Simulation summary

calcite-type AlBO3 (space group R-3c) / HSE06+D3 / cell volume (hexagonal axes): 232.8 Å³ / number of atoms in the cell: 30
ZrP₂ (space group P6/mmm) / DFT (r2SCAN) / cell volume: 49.10 Å³ / number of formula units Z: 1
MgPb₄Te₄Se (space group C2/m) / PET-OMAD-S (machine-learned potential) / cell volume (Z = 2): 615.8 Å³ / volume per atom: 30.79 Å³
SrRhCoAs₂ (space group I-4m2) / DFT (r2SCAN) / cell volume (10 atoms): 189.9 Å³